First-principles data

compound  symmetry  system  method  remark  result
monoclinic NaGaSe2O8  C2/m  -  r2SCAN  doubtful  harmonic mean of the directional hole effective masses 1.993 m0
C14H8F16I2N2  P-1  -  r²SCAN+rVV10  -  calculated band-gap energy 4.6 eV
tetragonal LaRhNiGa2  I-4m2  -  PET-OMat-S (machine-learned potential)  -  Hill shear modulus 30.97 GPa; aggregate Young's modulus Y (VRH) 83.92 GPa; C11 124.6 GPa; C12 78.81 GPa; C13 85.04 GPa; C33 120.7 GPa
tetragonal BaPdSnSi2  I4mm  119Sn Mössbauer resonance  r2SCAN  -  Sn isomer shift relative to CaSnO3 or SnO2 2.05 mm/s; Mössbauer quadrupole splitting of tin 0.49 mm/s; Vzz(Sn) -5.89 ×10²¹ V/m²; Sn quadrupolar asymmetry parameter ηQ 0.00
tetragonal ordered Mg0.5Zn0.5Cu2In  P4/mmm  -  r2SCAN  -  C_abs/V of a small sphere in water (400–700 nm) 10 μm²/μm³; C_abs/V of a small sphere in water (700–1350 nm) 5.1 μm²/μm³
hexagonal La6MnBi2  P-62m  -  r²SCAN+rVV10  -  absolute local spin moment on La including SOC 0.38 μ_B; absolute local spin moment on Mn including SOC 4.10 μ_B; net μ_spin (SOC) 1.36 μB per formula unit
tetragonal LaOF  -  substitutional Cl on the O site  r²SCAN with HSE06 band edges  -  ZPL energy for hole capture by the 0 charge state 5.26 eV; reorganization energy for hole capture by the q = 0 defect 0.97 eV; mean phonon energy ħω for hole capture at q = 0 46 meV; lower limit on the Huang–Rhys factor for hole capture by a center of charge 0 21.0; luminescence band maximum for radiative capture of a hole by the defect with charge 0 4.30 eV
CsMo3I3Cl4  P-31c  -  r²SCAN+U+rVV10  -  absolute value of eQV_zz/h at the iodine nucleus 540 MHz; highest ν_NQR(I) 161 MHz
orthorhombic Rb2Pt3S4  Fmmm  substitutional O on the S site  r²SCAN+rVV10 with HSE06 band edges  -  number of unpaired electrons (q = +1) 1; number of unpaired electrons (q = 0) 0.00; number of unpaired electrons (q = -1) 1
tetragonal ScRhAu2  P4/mmm  -  PBEsol  -  density of states N(E) averaged over approximately EF ± 0.2 eV 0.167 states/eV per atom; Hill shear modulus 69.93 GPa; aggregate Young's modulus Y (VRH) 185.3 GPa; C11 259.4 GPa; C12 130.8 GPa; C13 140.4 GPa
tetragonal ScTi2Ir9  P4/mmm  -  r2SCAN  -  C_abs/V of a small sphere in water (400–700 nm) 7.1 μm²/μm³; C_abs/V of a small sphere in water (700–1350 nm) 4.7 μm²/μm³
orthorhombic ScZr3Ru4  Pmm2  -  r2SCAN  -  mass per unit volume 8.52 g/cc; E_hull (compound itself excluded from the hull) 338 meV per atom; D(EF) 0.43 per eV per atom
tetragonal BeAg2SnTe4  I-42m  applied [100]–[001] shear of +0.75%  r²SCAN+D3(BJ)-ATM  -  density of states N(E) averaged over approximately EF ± 0.2 eV 0.087 states/eV per atom; strain energy per atom 0.114 meV per atom; σ_shear 0.165 GPa
rhombohedral MgIn2N2  R-3m  300 K  r2SCAN  -  a-axis lattice thermal conductivity of a single 100 nm grain 7.0 W/mK; intragranular κ_lat along the b axis (grain size 100 nm) 7.0 W/mK; lattice thermal conductivity κL of an individual 100 nm crystallite along the c axis 3.9 W/mK
monoclinic La6AsS5  C2/m  -  r²SCAN+rVV10  -  ⟨q_Bader⟩(La) 1.60 e; ⟨q_Bader⟩(As) -1.81 e; ⟨q_Bader⟩(S) -1.55 e
tetragonal VFeIr2  P4/mmm  -  r2SCAN  -  magnetization 0.40 T; degree of spin polarisation at the Fermi energy 2 %
triclinic Y12Si5S28  P1  -  r2SCAN  -  Y 4d orbital occupancy per atom 1.7; Si 3p orbital occupancy per atom 2.2; S 3p orbital occupancy per atom 4.7; S 3p-band center vs. VBM (occupied states) -2.35 eV
orthorhombic YNi2In3  Cmcm  -  r2SCAN  -  Vzz(Y) -8.58 ×10²¹ V/m²; Y quadrupolar asymmetry parameter ηQ 0.43; Vzz(Ni) -1.87 ×10²¹ V/m²; Ni quadrupolar asymmetry parameter ηQ 0.64; absolute value of eQV_zz/h at the nickel nucleus 7.32 MHz; highest ν_NQR(Ni) 3.90 MHz
HP-clinoenstatite MgSiO3  -  -  r²SCAN shifted to the HSE06 gap  -  direct absorption onset at α = 1 μm⁻¹ 6.94 eV; calculated optical absorption onset relative to Eg 0.30 eV; direct absorption onset at α = 10 μm⁻¹ 8.19 eV; α_direct at λ = 589 nm 0.00 per μm; ideal PCE at 0.5 μm absorber thickness (direct transitions only) 0.0 %
monoclinic Sr2CaTeO6  P21/c  -  r²SCANh  -  calculated minimum direct band gap 5.42 eV; mass per unit volume 5.27 g/cc; E_hull (compound itself excluded from the hull) -40 meV per atom
orthorhombic Hg2CdSeS2  Cmc21  -  GW (G0W0@HSE06)  -  calculated band-gap energy 1.1 eV
monoclinic RhIrGe4  C2/c  -  r2SCAN  -  g(EF) 0.39 per eV per atom
orthorhombic Y2NiGa3  Pmm2  -  r2SCAN  -  perceptual lightness L* 76; CIELAB a* (+ red, − green) 6; b* coordinate in CIELAB colour space 8; CIE 1976 a,b chroma 10
tetragonal MgTa4Ir5  P4/mmm  -  r2SCAN  -  ΔHf -0.6 eV/atom
cubic CaScAgAu  F-43m  -  r2SCAN  -  unscreened Drude plasma energy 5.62 eV; lowest bulk plasmon energy 11.61 eV; plasmonic quality factor −ε1/ε2 at 633 nm 0.71; total solar absorptance of an opaque surface 35 %; daylight transmission at 10 nm thickness 48 %; average imaginary part of the interband relative permittivity (800–2500 nm) 12
wurtz-stannite Ag2CdSiS4  -  applied [010]–[100] shear of +1.2%  PBEsol  -  softest optical mode frequency at q = 0 (negative if unstable) 33.17 1/cm
monoclinic Zn3Se2S  Cc  substitutional Li on the Zn site, at (0, 0.08, 0) on Wyckoff site 4a, growth optimized to form this defect  r²SCAN with HSE06 band edges  -  formation energy with the Fermi level at midgap -0.08 eV
orthorhombic CuNbS3  Pnma  substitutional Ti on the Nb site  r²SCAN with HSE06 band edges  -  (0/-1) charge transition level above the VBM 0.04 eV; (0/-1) charge transition level below the CBM 0.97 eV
cubic CaRhAs  P213  -  r2SCAN  -  unscreened plasma frequency 2.44 eV; Fermi-surface rms average of vF 4.68 ×10⁵ m/s; product of resistivity and mean free path 38.9 ×10⁻¹⁶ Ω m²
orthorhombic ScHf2Ir2PdBiSb2  Imm2  -  r2SCAN  -  total magnetic moment per atom 0.0 μ_B/atom
orthorhombic YNiGe2  Cmcm  (100) facet, 4.0 Å thick  HSE06  -  electron work function 4.0 eV
cubic ZrRh  Pm-3m  -  r2SCAN  -  perceptual lightness L* 68; CIELAB a* (+ red, − green) 9; b* coordinate in CIELAB colour space 6; CIE 1976 a,b chroma 10